First-principles data

Au₃Hf₂ (P4/nmm)
functional: r²SCAN
plasma frequency: 3.18 eV
rms Fermi velocity: 5.02 ×10⁵ m/s
resistivity times mean free path: 25.6 ×10⁻¹⁶ Ω m²
lowest plasma frequency: 1.15 eV
highest plasma frequency: 3.81 eV
resistivity times mean free path along best axis: 17.9 ×10⁻¹⁶ Ω m²

GaHf₄MgC₂ (P6̄m2)
functional: r²SCAN
plasma frequency: 4.04 eV
rms Fermi velocity: 5.45 ×10⁵ m/s
resistivity times mean free path: 17.7 ×10⁻¹⁶ Ω m²
lowest plasma frequency: 1.50 eV
highest plasma frequency: 4.83 eV
resistivity times mean free path along best axis: 12.8 ×10⁻¹⁶ Ω m²

Mn₃NiNa₄S₈ (R3̄m)
functional: r²SCAN
plasma frequency: 1.77 eV
rms Fermi velocity: 2.92 ×10⁵ m/s
resistivity times mean free path: 49.0 ×10⁻¹⁶ Ω m²
lowest plasma frequency: 1.00 eV
highest plasma frequency: 2.05 eV
resistivity times mean free path along best axis: 37.2 ×10⁻¹⁶ Ω m²

ZrNi6In (P4/mmm)
functional: r²SCAN
plasma frequency: 2.87 eV
rms Fermi velocity: 2.63 ×10⁵ m/s
resistivity times mean free path: 20.1 ×10⁻¹⁶ Ω m²
lowest plasma frequency: 2.60 eV
highest plasma frequency: 2.99 eV
resistivity times mean free path along best axis: 19.0 ×10⁻¹⁶ Ω m²

Sr4Rh2CuZn (P-6m2)
functional: r2SCAN+rVV10
plasma frequency: 2.87 eV
rms Fermi velocity: 3.75 ×10⁵ m/s
resistivity times mean free path: 26.6 ×10⁻¹⁶ Ω m²
lowest plasma frequency: 2.59 eV
highest plasma frequency: 3.00 eV
resistivity times mean free path along best axis: 23.0 ×10⁻¹⁶ Ω m²

BaMg2PtSi (I4mm)
functional: r²SCAN
plasma frequency: 3.95 eV
rms Fermi velocity: 5.95 ×10⁵ m/s
resistivity times mean free path: 22.0 ×10⁻¹⁶ Ω m²
lowest plasma frequency: 2.95 eV
highest plasma frequency: 5.44 eV
resistivity times mean free path along best axis: 13.9 ×10⁻¹⁶ Ω m²

Ni₄Y₂SbAs₃ (P4̄m2)
functional: r²SCAN
plasma frequency: 3.42 eV
rms Fermi velocity: 3.83 ×10⁵ m/s
resistivity times mean free path: 18.3 ×10⁻¹⁶ Ω m²

Cu₃SrS₃ (P6₃/m)
functional: r²SCAN
plasma frequency: 2.13 eV
rms Fermi velocity: 3.34 ×10⁵ m/s
resistivity times mean free path: 37.3 ×10⁻¹⁶ Ω m²
lowest plasma frequency: 0.68 eV
highest plasma frequency: 3.57 eV
resistivity times mean free path along best axis: 13.5 ×10⁻¹⁶ Ω m²

Sn₂Ni₉Ti (P4/mmm)
functional: r²SCAN
plasma frequency: 2.24 eV
rms Fermi velocity: 2.38 ×10⁵ m/s
resistivity times mean free path: 28.2 ×10⁻¹⁶ Ω m²
lowest plasma frequency: 2.08 eV
highest plasma frequency: 2.31 eV
resistivity times mean free path along best axis: 26.5 ×10⁻¹⁶ Ω m²

Rh₂MgSc₃ (P4/mmm)
functional: r²SCAN
plasma frequency: 4.14 eV
rms Fermi velocity: 4.98 ×10⁵ m/s
resistivity times mean free path: 15.2 ×10⁻¹⁶ Ω m²
lowest plasma frequency: 3.63 eV
highest plasma frequency: 4.37 eV
resistivity times mean free path along best axis: 14.0 ×10⁻¹⁶ Ω m²

MoHf₂C₃ (P3̄m1)
functional: r²SCAN
plasma frequency: 3.10 eV
rms Fermi velocity: 4.48 ×10⁵ m/s
resistivity times mean free path: 24.8 ×10⁻¹⁶ Ω m²
lowest plasma frequency: 2.98 eV
highest plasma frequency: 3.15 eV
resistivity times mean free path along best axis: 23.0 ×10⁻¹⁶ Ω m²

Nb₂HfC₃ (P3̄m1)
functional: r²SCAN
plasma frequency: 5.41 eV
rms Fermi velocity: 7.16 ×10⁵ m/s
resistivity times mean free path: 12.3 ×10⁻¹⁶ Ω m²
lowest plasma frequency: 4.85 eV
highest plasma frequency: 5.68 eV
resistivity times mean free path along best axis: 11.4 ×10⁻¹⁶ Ω m²